DFT results

KNaPuBr6 in P-31c, no. 163 was studied in r²SCAN+rVV10, where its in-plane (ab) hole effective mass equals 5.0 mₑ and its mh* (∥ c) equals 5.0 mₑ.